r2SCAN+SOC run on Cd3BeTe4 (P-43m) finished: thermoelectric power of the undoped crystal at 900 K = -550 uV/K
r²SCAN run on Sr2AgZn4In3 (P-4m2) finished: occupation n_5p per In atom = 3.3, indium 5p band centre (filled states only, Fermi level at zero) = -2.18 eV
r²SCAN run on Y2Ni2Al (Immm) finished: L* value = 79, a* = 0.00, b* coordinate in CIELAB colour space = 1, metric chroma C*ab = 1
r²SCAN run on LiIn5S4Se4 (P-42m), -1% uniaxial strain parallel to [110] finished: strain energy per atom = 0.573 meV per atom, axial stress under uniaxial loading (tensile positive) = -0.636 GPa
r2SCAN shifted to the HSE06 gap run on manganese(II) borohydride (Mn(BH4)2) (P-4n2) finished: n∞ = 1.70, optical dielectric constant = 2.90, index of refraction at 589 nm = 1.73, long-wavelength birefringence = 0.023, double refraction for 589 nm light = 0.025, Vd = 39
r²SCAN run on V6MoCr5 (Cmmm) finished: volumetric mass density = 7.03 g/cm³
r²SCAN run on cubic scandium(III) oxide (Ia-3), gap: HSE06, wavelength: 589, thickness: 500 finished: theoretical Kane energy EP of the lowest direct interband transition = 0.00 eV
r²SCAN run on CrNi4Ru (C2/m), 99Ru Mössbauer spectrum finished: isomer shift (IS) at the Ru site relative to Ru metal = 0.09 mm/s, eQV_zz(Ru) = -0.18 mm/s, electric field gradient Vzz at Ru = -2.26 ×10²¹ V/m², ηQ(Ru) = 0.73
r²SCAN run on lanthanum aluminum oxide (LaAlO3) (Imma) finished: electron effective mass along the a axis = 0.58 mₑ, electron mass parallel to the c-axis = 0.67 mₑ, electron effective mass along [010] = 0.76 mₑ
r²SCAN run on MgRuB (Fddd) finished: nearest-neighbour bond length d(Ru–B) = 2.13 Å, nearest-neighbour bond length d(Mg–B) = 2.43 Å
r²SCAN run on La2Co2GaC (Immm) finished: DOS at the Fermi level = 0.54 per eV per atom
r2SCAN+rVV10 run on VBi3 (Cmce) finished: volumetric mass density = 10.60 g/cm³, formation energy with respect to competing phases = 103 meV per atom, cohesion energy = 3.06 eV/atom, total DOS at the Fermi energy = 0.62 per eV per atom
r²SCAN run on PaFeSi2 (Pnma) finished: absolute local spin moment on Pa including SOC = 0.15 μB, absolute local spin moment on Fe including SOC = 0.97 μB
r2SCAN+U run on GdNiO3 (Pnma), neutral Ni vacancy, Ni-rich finished: unrelaxed formation energy E_f = 5.60 eV
r²SCAN run on TaTi2SiC4 (P3m1), B substituting for C (next to 3 Si and 1 Ta), 1 in 16 finished: length of lattice vector a = 3.321 Å, lattice parameter c = 10.74 Å, average distance from the dopant site to its 4 nearest neighbors = 2.076 Å, relative change in volume per atom = 0.993 %
r²SCAN run on Ta4NiP (P4/mcc) finished: averaged Ta self-IFC = 202 N/m, averaged Ni self-IFC = 224 N/m, averaged P self-IFC = 204 N/m
r2SCAN+rVV10 run on Ag2SiTeS4 (P1) finished: stiffness matrix element C24 = 5.1 GPa, stiffness matrix element C25 = -9.3 GPa, stiffness matrix element C26 = 1.4 GPa, stiffness matrix element C34 = 7.5 GPa, stiffness matrix element C35 = -6.0 GPa, stiffness matrix element C36 = 0.4 GPa
r2SCAN+SOC run on Zn2OSe (I-42d) (remark: The undoped crystal's own electrons and holes change the coefficient by 10 μV/K or more up to 10¹⁸ per cm³ at 900 K, and the second set's often at heavier doping and lower temperature too. Those values hang on the gap, and on giving electrons and holes the same relaxation time. r2SCAN usually makes a gap too narrow. HSE06 gives these bands a gap of 1.80 eV) finished: intrinsic electron or hole concentration at 900 K = 6.4e+16 cm⁻³
r²SCAN run on ordered W0.2Mo0.8 (I4/m) finished: L* value = 81, a* = 1, b* coordinate in CIELAB colour space = -1, metric chroma C*ab = 1
r²SCAN run on TiCo2Pt (P4/mmm) finished: theoretical band gap with SOC = 0.00 eV
HSE06 run on Ga7AlSb8 (F-43m), Ga 2p3/2 core level finished: binding energy EB (E_VBM = 0) = 1113.89 eV
r2SCAN+rVV10 run on P63mc BeO(11-20) on P3121 BeF2(10-11) finished: work of separation W_sep = 0.632 J/m2, closest atomic contact across the interface = 1.66 Å, interface dipole Δ = 0.344 eV
r²SCAN run on Cr3MnAs4 (P2/m) finished: theoretical electronic band gap = 0.0 eV
r2SCAN+U run on FeB4O7 (P21/m), calculated at 300 K finished: lattice heat conductivity = 11 W/(m K), κ_lat without phonon-isotope scattering = 11 W/(m K), κL at 100 nm grain size = 7.7 W/(m K), lattice thermal diffusivity αL = 4.0 mm²/s, isochoric heat capacity Cv = 2.74 MJ/(m³ K), heat-capacity-weighted anharmonic linewidth-to-frequency ratio in percent = 1.1
r²SCAN run on ScCuAl (P-62m) finished: modulus of elasticity in shear = 50.1 GPa, elastic modulus (E) = 130 GPa, Poisson's ratio ν = 0.29, volumetric mass density = 4.55 g/cm³, B = 104 GPa, universal anisotropy index A^U = 5.6
r²SCAN run on CuGePS (R3m) finished: phonon free energy at 50 K = 42 meV per atom, phonon free energy at 100 K = 40 meV per atom, phonon free energy at 200 K = 25 meV per atom, phonon free energy at 298 K = 1 meV per atom, phonon free energy at 600 K = -114 meV per atom, phonon free energy at 1000 K = -325 meV per atom
r²SCAN run on TaVRu (I4mm) finished: Neel temperature = 82 K, mean-field ordering temperature = 97 K, spin-wave bandwidth = 135 meV
r²SCAN run on GdB2C2 (P4/mbm) finished: stiffness matrix element C11 = 506 GPa, stiffness matrix element C12 = 202 GPa, stiffness matrix element C13 = 46.6 GPa, stiffness matrix element C33 = 222 GPa, stiffness matrix element C44 = 95.1 GPa, stiffness matrix element C66 = 190 GPa
r²SCAN run on Zn3WN4 (Pmn21), at 300 K finished: lattice thermal conductivity along the a axis = 37 W/(m K), lattice thermal conductivity along the b axis = 33 W/(m K), lattice thermal conductivity along the c axis = 41 W/(m K)
r2SCAN+rVV10 shifted to the HSE06 gap run on Rb2PbCdBr6 (Fm-3m) finished: absorption threshold for vertical transitions at α = 10 μm⁻¹ = 3.51 eV, direct contribution to the absorption coefficient at 589 nm = 0.00 per μm, η_max of an ideal 0.5 μm thick solar cell (direct transitions only) = 0.9 %
r²SCAN run on YTiSiH (P4/nmm) (remark: the magnetic order is undecided) finished: highest magnetic moment on any atom = 0.66 μB, saturation magnetization = 0.00 T, magnitude of the spin polarization at the Fermi level = 0.00 %, min(E_non-FM) − EFM = -1.3 meV per magnetic atom
r2SCAN with HSE06 band edges run on La2Si2O7 (C2/m), As on Si's site finished: 0–0 transition energy for electron capture starting from charge state 0 = 3.21 eV, relaxation energy for electron capture in charge state 0 = 1.78 eV, average phonon energy for electron capture in charge state 0 = 66 meV, lower-bound Huang-Rhys factor for capture of an electron by the defect with charge 0 = 27.1, configuration-coordinate crossing-point barrier for electron capture by the 0 charge state = 0.28 eV, luminescence peak if a centre of charge 0 captures an electron radiatively = 1.42 eV